Cd2GeSiAs4 (I-4), donors: 10, acceptors: 10, bias: 0.3 by HSE06 with spin-orbit coupling, on the junction's k-mesh → calculated energy gap Eg of the crystal forming the junction (spin-orbit interaction included) 0.96 eV